{"compound": "Cs₂HgGeTe₄", "space_group": "I4̄2m", "method": "r2SCAN+rVV10", "bulk modulus B [GPa]": 19}
{"compound": "Pd₉In₂Bi", "space_group": "P4/mmm", "method": "r2SCAN meta-GGA", "bulk modulus B [GPa]": 155}
{"compound": "Ti₂CdI₄", "space_group": "C2/m", "method": "DFT (PBEsol)", "bulk modulus B [GPa]": 14}
{"compound": "La₂NiN₃", "space_group": "Immm", "method": "r2SCAN meta-GGA", "bulk modulus B [GPa]": 156}
{"compound": "Pt5GaSb", "space_group": "P4/mmm", "method": "r2SCAN meta-GGA", "bulk modulus B [GPa]": 203}
{"compound": "Ba₆NiCu", "space_group": "P3̄1c", "method": "SevenNet-l3i5 (machine-learned potential)", "bulk modulus B [GPa]": 27}
{"compound": "ErNiAl", "space_group": "P6̄2m", "method": "r2SCAN meta-GGA", "bulk modulus B [GPa]": 105}
{"compound": "La₃AgC", "space_group": "C2/m", "method": "r2SCAN meta-GGA", "bulk modulus B [GPa]": 41}
{"compound": "PtAl4Si", "space_group": "P4/mmm", "method": "r2SCAN meta-GGA", "bulk modulus B [GPa]": 112}
{"compound": "C14H18N12NiO8", "space_group": "P-1", "method": "r2SCAN+rVV10", "bulk modulus B [GPa]": 16}
{"compound": "Cu3(PO4)2", "space_group": "P-1", "method": "r2SCAN+rVV10", "bulk modulus B [GPa]": 91}
{"compound": "LaY₄Sb₅", "space_group": "Immm", "method": "r2SCAN+rVV10", "bulk modulus B [GPa]": 64}
{"compound": "LaPt2Ge2", "space_group": "P21/c", "method": "r2SCAN meta-GGA", "bulk modulus B [GPa]": 136}
{"compound": "HfPt2Zn", "space_group": "Pmmn", "method": "r2SCAN meta-GGA", "bulk modulus B [GPa]": 199}
{"compound": "Sc₆AlSb₂", "space_group": "P6̄2m", "method": "r2SCAN meta-GGA", "bulk modulus B [GPa]": 73}
{"compound": "Gd₃FeO₆", "space_group": "Cmc2₁", "method": "r2SCAN+U", "bulk modulus B [GPa]": 143}